Formula & Space group & Method & Seebeck coefficient at zero doping and 900 K with 1/τ(E) ∝ DOS(E) [μV/K] \\
\hline
Cu2CdSiS4 & I-42m, #121 & r2SCAN + spin-orbit coupling & -746 \\